DFT results

r2SCAN meta-GGA run on Sr5Ga9 [R-3m] finished: formation enthalpy = -0.48 eV/atom
LAK run on ZnPd2In [Fm-3m] finished: formation enthalpy = -0.50 eV/atom
r²SCAN+rVV10 run on Ca16Bi12Sc15TaS20 [R3m] finished: formation enthalpy = -1.73 eV/atom
r²SCAN+U run on Ni0.75Mn0.25WO4 [P2/c], random alloy finished: formation enthalpy = -2.02 eV/atom
MS0 run on RhPtZnGa [Pmmm] finished: formation enthalpy = -0.64 eV/atom
PBE+D3 run on PrFe4P12 [Im-3] finished: formation enthalpy = -0.74 eV/atom
r2SCAN meta-GGA run on CsYIn2Br6 [R3] finished: formation enthalpy = -1.68 eV/atom
r2SCAN meta-GGA run on Hf3Si [Pm-3m] finished: formation enthalpy = -0.28 eV/atom